First-principles data

| formula | space group | method | result |
|---|---|---|---|
| tetragonal Sc4SbTe3 | I4/mmm | r2SCAN+rVV10 | single-crystal elastic constant C11 172 GPa; single-crystal elastic constant C12 21.3 GPa; single-crystal elastic constant C13 21.4 GPa; single-crystal elastic constant C33 158 GPa; single-crystal elastic constant C44 22.7 GPa; single-crystal elastic constant C66 22.4 GPa |
| KBe2B3O7 | C2/c | DFT-r2SCAN | single-crystal elastic constant C11 183 GPa; single-crystal elastic constant C12 38.4 GPa; single-crystal elastic constant C13 23.1 GPa; single-crystal elastic constant C22 205 GPa; single-crystal elastic constant C23 44.0 GPa; single-crystal elastic constant C33 55.2 GPa |
| monoclinic CaZnP | C2/m | DFT-r2SCAN | single-crystal elastic constant C46 -5.5 GPa |
| monoclinic CsCrV2O7 | P2/c | r2SCAN+U | single-crystal elastic constant C44 63.2 GPa; single-crystal elastic constant C55 25.9 GPa; single-crystal elastic constant C66 40.9 GPa; single-crystal elastic constant C15 -4.5 GPa; single-crystal elastic constant C25 -11.8 GPa; single-crystal elastic constant C35 -20.2 GPa |